DFT results

Compound	Symmetry	Functional	Field gradient Vzz (La) [×10²¹ V/m²]	Field gradient Vzz (Co) [×10²¹ V/m²]	Field gradient's asymmetry (Co)	Quadrupole coupling size (Co) [MHz]	Highest NQR line (Co) [MHz]	Field gradient Vzz (Sb) [×10²¹ V/m²]
LaCo4Sb12	Im-3	r²SCAN	0.00	0.09	0.00	0.927	0.199	-13.9